Simulation summary

hexagonal RhNi4Ti (space group P6/mmm) by r2SCAN -> Im ε_inter at ħω = 0.5 eV 53, Im ε_inter at ħω = 0.75 eV 50, Im ε_inter at ħω = 1 eV 55, Im ε_inter at ħω = 1.25 eV 52, Im ε_inter at ħω = 1.5 eV 46, Im ε_inter at ħω = 2 eV 39
orthorhombic Au3Sr3Ba (space group Cmcm) by r2SCAN -> Im ε_inter at ħω = 3 eV 1.5, Im ε_inter at ħω = 5 eV 4.3